We ran PBEsol on Co₃Ni₄Pd (space group Cm) (remark: another spin order may be lower) and found that its magnetic moment per formula unit is 8.09 μB.

We ran r2SCAN on Be2SbI (space group Pna21) and found that its total magnetic moment is 0.00 μB/formula unit.

We ran r2SCAN on trilithium borate (space group R3) and found that its total magnetic moment is 0.00 μB per formula unit.

We ran r2SCAN+rVV10 on Cl₅K₂Pu (space group Pnma) and found that its magnetic moment is 5.00 μB per formula unit.

When chalcopyrite CuGaS2 (space group I-42d) is calculated with HSE06+D3, the net magnetic moment is 0.00 μB per formula unit.

When DySiZn (space group P6̄m2) is calculated with HSE06 (remark: another spin order may be lower), the magnetic moment is 5.18 μB/formula unit.

We ran mBEEF on ErO₈Tl₃V₂ (space group P3̄m1) (remark: another spin order may be lower) and found that its magnetic moment is 3.00 μB/formula unit.

When LuO₂Tl (space group R3̄m) is calculated with r2SCAN, the magnetic moment is 0.00 μB/formula unit.

We ran r2SCAN on NiRaSi (space group P4/nmm) and found that its total magnetic moment is 0.00 μB per formula unit.

We ran r2SCAN on AlSiTc (space group I4mm) and found that its net magnetisation is 0.00 μB per formula unit.

We ran r2SCAN+rVV10 on BiLaSe (space group P4/nmm) and found that its net magnetic moment is 0.00 μB per formula unit.

We ran r2SCAN on O₆ScY₃ (space group R3) and found that its magnetic moment is 0.00 μB per formula unit.

We ran r2SCAN on CsCu₂F₇ (space group Pmma) and found that its total magnetization per formula unit is 0.00 μ_B.

We ran r2SCAN on CaCdO₂ (space group R3̄m) and found that its magnetic moment is 0.00 μB/formula unit.

We ran r2SCAN+D4 on selenium oxydibromide (space group C2/c) and found that its net magnetisation is 0.00 μB per formula unit.

When NbFePtPd (space group I-4m2) is calculated with PBEsol (remark: another spin order may be lower), the net magnetic moment is 1.80 μB/formula unit.

When KSe₃Ta (space group Pna2₁) is calculated with r2SCAN, the total magnetic moment is 0.00 μB per formula unit.

When MnPoO3 (space group Pbca) is calculated with r2SCAN+U, the total spin moment is 0.00 μB per formula unit.

We ran r2SCAN on F₇Mn₂Na₂Rb (space group I4/mmm) and found that its magnetic moment is 0.00 μB per formula unit.

When As₄Ba₁₁Se₅ (space group Cc) is calculated with r2SCAN, the total spin moment is 0.00 μB per formula unit.

We ran r2SCAN+rVV10 on Y2ZnAlSiAsO2 (space group R3m) and found that its total magnetic moment is 0.00 μB/formula unit.

We ran r2SCANh on CsLu₂O₆Ta (space group C2/m) and found that its total magnetic moment is 0.00 μB/formula unit.

When La8P4S3 (space group C2/m) is calculated with r2SCAN+rVV10, the magnetic moment is 0.00 μB/formula unit.

We ran r2SCAN on praseodymium oxyselenide (space group P3̄m1) (remark: other calculations of this phase find no net moment) and found that its total spin moment is 4.0 μB/formula unit.